Simulation summary

We ran r2SCAN+rVV10 on a-Hf0.73Sr0.22Al0.05O1.755 (remark: a learned potential made the glass) and found that its density is 7.837 g/cm³, its Young's modulus is 107.501 GPa, its mean coordination of the cations is 6.236, its mean bond length is 2.206 Å and its formation energy is -3.637 eV/atom.